DFT results

r2SCAN+D4 predicts that Sr₂Bi₂O₅ in Pnma has a volume of the unit cell (36 atoms) of 673.2 Å³.

r2SCAN+rVV10 predicts that Y₂PtSe₅ in C2/m has a volume of the unit cell (Z = 2) of 435.7 Å³.

PET-OMAD-S (machine-learned potential) predicts that ordered Hf₀.₅Zr₀.₅O₂ in P4̄m2 has a unit-cell volume (6 atoms) of 65.86 Å³.

r2SCAN meta-GGA predicts that Ge₂ZrSnO₆ in Pm has a cell volume (Z = 1) of 137.7 Å³.

r2SCAN meta-GGA gives Ni₂PtCuAl₂ in P4̄m2 a cell volume V (Z = 1) of 90.74 Å³ and a volume per atom of 15.12 Å³.

r2SCAN meta-GGA gives cubic FeGe a volume of the conventional unit cell of 105.4 Å³ and a number of atoms in the cell of 8.

vdW-DF-cx gives BaHN in Pnma a cell volume of 204.3 Å³, a number of atoms in the cell of 12 and a volume per atom of 17.03 Å³.

vdW-DF2 predicts that BrCl in Cmcm has a volume of the conventional unit cell of 253.9 Å³ and a number of atoms in the cell of 8.

MS2 gives beta-NaFeO2-type LiInS₂ a volume of the conventional unit cell (16 atoms) of 362.7 Å³.

SevenNet-0 (machine-learned potential) gives MgNi₄PbSi₂ in P6̄m2 (remark: doubtful: it relaxed to a cell whose proportions differ from the given one's by over 8%) a unit-cell volume of 117.2 Å³ and a number of atoms in the cell of 8.

PET-OMAD-S+D3(BJ) (machine-learned potential) predicts that SrTe in P6₃/mmc has a cell volume (Z = 2) of 139.4 Å³.

GGA-PBEsol predicts that Au₂Ag₇Sn₃ in Amm2 has a unit-cell volume (Z = 2) of 451.1 Å³.